Calculated properties

Task: estimate the r2SCAN+rVV10 with HSE06 band edges result for Nb on W's site in W2SeS3 [Pm] (site 1a at 0 0 0).
Answer: (0/-) charge transition level above the VBM 0.10 eV and (0/-) charge transition level below the CBM 1.44 eV

Task: estimate the r2SCAN result for a neutral S vacancy in monoclinic Ga2S3 [Cc] (site 4a at 0.2 0.09 0.63, S-rich).
Answer: formation energy before relaxation 2.69 eV and total magnetic moment change ΔM 0.0 μB

Q: What does HSE06 give for WOCl4 [I4] (+1% biaxial strain in the (001) plane)?
A: The computed Eg is 2.57 eV.

Q: What does PET-MAD-S 1.6+D3(BJ) (machine-learned potential) give for an atomically thin sheet of RhPoBr [C2/m] (3 layers)?
A: The cleavage energy is 0.47 J/m^2.

Task: estimate the r2SCAN result for ZrCoP [P63/mmc].
Answer: unscreened free-electron (Drude) plasma energy 4.26 eV, minimum Drude plasma frequency over polarization directions 3.64 eV, lowest plasmon energy 19.74 eV, percentage of solar radiation absorbed by an opaque slab 49 %, light transmittance τv of a 10 nm layer 36 % and width of the hyperbolic region 0.00 eV

Q: What does r2SCAN give for Ga2Mn6C [P4/mmm]?
A: The average Bader volume of Mn is 12.5 Å³, the average Bader volume of Ga is 17.2 Å³ and the average Bader volume of C is 10.1 Å³.

Q: What does r2SCAN give for Mg2SiO4 [Fddd]?
A: The root mean square displacement (RMSD) of O along the crystallographic a axis at 298 K is 0.089 Å, the square root of the b-axis mean-square displacement of O at 298 K is 0.076 Å and the rms displacement of O along c at 298 K is 0.084 Å.

Task: estimate the PBEsol result for Fe_Y^{0} in Fe9Y2La [R-3m] (36-atom cell, from the pure elements).
Answer: energy of formation 1.17 eV

Q: What does r2SCAN give for the 121Sb Mössbauer resonance in 6H-perovskite CoBa3Sb2O9?
A: The isomer shift (IS) at the Sb site relative to InSb is 7.56 mm/s, the Sb quadrupole coupling constant is -0.69 mm/s, the Vzz(Sb) is 1.57 ×10²¹ V/m² and the EFG asymmetry parameter η at the Sb site is 0.12.

Q: What does r2SCAN+rVV10 give for Cs3TlSb2 [Ibam]?
A: The Vzz(Tl) is 0.92 ×10²¹ V/m², the EFG asymmetry parameter η at the Tl site is 0.04, the Vzz(Sb) is -32.8 ×10²¹ V/m², the EFG asymmetry parameter η at the Sb site is 0.22, the Sb NQCC (absolute value) is 431 MHz and the frequency of the uppermost Sb NQR line is 128 MHz.

Task: estimate the r2SCAN+U result for the (010) surface plane of AlFeF5 [Immm] (F-terminated, with FeAlF3 beneath).
Answer: energy of occupied surface states above the valence band maximum 0.51 eV, unoccupied surface-state position below the conduction band edge 0.17 eV and direction-averaged surface stress (tensile positive) 0.9 N/m

Task: estimate the r2SCAN result for the (110) surface plane of AuCu3-type Ga3Sc (terminated by a half layer of Ga, with ScGa beneath).
Answer: work function 4.14 eV

Q: What does r2SCAN give for W3CrO12 [P1]?
A: The G is 41.0 GPa, the elastic modulus is 93.9 GPa, the transverse contraction ratio is 0.15, the density ρ is 6.45 g cm⁻³, the bulk modulus is 36.6 GPa and the AU is 1.5.

Task: estimate the r2SCAN with HSE06's opening result for amorphous SiO2/largely crystalline HfO2 with an oxide layer of 75% P and 25% Nd (remark: a learned potential made the glass; 4f levels left out).
Answer: computed band gap of the slab 4.815 eV

Task: estimate the PBEsol result for a neutral H interstitial in V2Pd [Fd-3m] (24-atom cell, V-rich).
Answer: energy of formation 0.05 eV

Task: estimate the r2SCAN+rVV10 result for CsBi2VO6 [P-1].
Answer: bulk elastic modulus 33 GPa

Q: What does r2SCAN give for Sc2YSiC [P4/mmm]?
A: The reflectivity (450 nm) is 41 %, the reflectivity (550 nm) is 43 %, the reflectivity (633 nm) is 45 % and the reflectivity (650 nm) is 44 %.

Q: What does r2SCAN give for PtSrGe2 [Cmcm]?
A: The cell volume per atom is 21.6 A^3/atom.

Task: estimate the r2SCAN+U+rVV10 result for InMnCdCl5 [C2/c].
Answer: Néel point 1.9 K, molecular-field ordering temperature 2.9 K, Weiss temperature -3.8 K, energy span of the magnon dispersion 0.38 meV, fastest spin-wave speed 0.21 km s⁻¹ and lowest magnon velocity 0.05 km s⁻¹

Q: What does r2SCAN give for Sc2PdAg [P4/mmm]?
A: The ε″ (interband, 3 eV) is 6.9 and the ε″ (interband, 5 eV) is 10.

Task: estimate the r2SCAN result for Na2N2Cl [C2/m].
Answer: cell volume per atom 16.7 A^3/atom

Task: estimate the r2SCAN result for LaAgSbO [P4/nmm].
Answer: Vzz(Sb) -19.9 ×10²¹ V/m², EFG asymmetry parameter η at the Sb site 0.00, Sb NQCC (absolute value) 261 MHz, frequency of the uppermost Sb NQR line 78.4 MHz, Vzz(O) 0.28 ×10²¹ V/m² and EFG asymmetry parameter η at the O site 0.00

Q: What does HSE06 + spin-orbit coupling give for AgTlS [Pnma]?
A: The intrinsic carrier conc. (T = 600 K) is 3.5e+15 per cm³ and the intrinsic carrier conc. (T = 900 K) is 1.5e+17 per cm³.

Task: estimate the r2SCAN result for the (100) surface plane of GeV4S8 [F-43m] (terminated by 2 S, with 2 S and 2 V beneath).
Answer: magnetic moment within the atomic spheres of the uppermost V atoms 1.31 μB